Within DFT (PBEsol), BeMg2ZnS4 in P-42m, no. 111 is found to have a me* of 0.25 mₑ.
CoMnFeO4 in P4122, no. 91 was studied in r2SCAN+U, where its me* equals 1.40 mₑ.
Sr5ZrTi4O15 in Cmmm was studied in r2SCAN meta-GGA, where its me* equals 0.94 mₑ.
Within HISS, Sr2AsCl in R-3m is found to have a me* of 0.32 mₑ.
Within r2SCAN+rVV10, CaCl2-type calcium bromide is found to have a me* of 0.83 mₑ.
Within r2SCAN+rVV10, WMo2STe4Se in Cm, no. 8 (remark: doubtful) is found to have a me* of 0.64 mₑ.
Within HSE06+D3, CH6BF4N3 in R3m, no. 160 (3 GPa) is found to have a me* of 1.95 mₑ.
Within DFT (PBEsol), CoPtF6 in P-31c, no. 163 (remark: doubtful: the gap is so narrow that the bands may be inverted) is found to have a me* of 2.17 mₑ.
Within r2SCAN meta-GGA, Cu4HfS4 in I-42m, no. 121 is found to have a me* of 0.57 mₑ.
Cs2CaCd2Te4 in C2/m was studied in WC, where its me* equals 0.38 mₑ.
Within r2SCAN+rVV10, Bi2InS4I in C2/m, no. 12 is found to have a me* of 0.36 mₑ.
YbBiBr6 in R3, no. 146 was studied in r2SCAN+rVV10, where its me* equals 23.00 mₑ.
Within HISS, PbZn4S2Se3 in R3m, no. 160 is found to have a me* of 0.89 mₑ.
Sr2H3F in Pn-3m, no. 224 was studied in r2SCAN meta-GGA, where its me* equals 0.55 mₑ.
Within r2SCAN meta-GGA, BaCaBe2(BO3)2F2 in P-3c1, no. 165 is found to have a me* of 0.59 mₑ.
Within mBJ, Pb2Sn6Se7S in Cm, no. 8 is found to have a me* of 0.21 mₑ.
Within r2SCAN meta-GGA, K3Sc3HfS8 in R-3m is found to have a me* of 0.81 mₑ.
C22H28I2N4O2PtS2 in P-1 was studied in r2SCAN+rVV10, where its me* equals 7.40 mₑ.
Within r2SCAN meta-GGA, Zn5SSe3Te in R3m, no. 160 is found to have a me* of 0.14 mₑ.
Cs2MnF2Cl4 in I4/mmm, no. 139 was studied in WC, where its me* equals 1.29 mₑ.
Within r2SCAN+U, SrMn6O11 in Cmc21 is found to have a me* of 3.80 mₑ.
Within r2SCAN+rVV10, C24H14 in P21/c, no. 14 is found to have a me* of 3.00 mₑ.
Ca2PbSe3 in P-3m1, no. 164 was studied in DFT (PBEsol), where its me* equals 0.22 mₑ.
Within r2SCAN+rVV10, TaClF8 in Pcca is found to have a me* of 8.40 mₑ.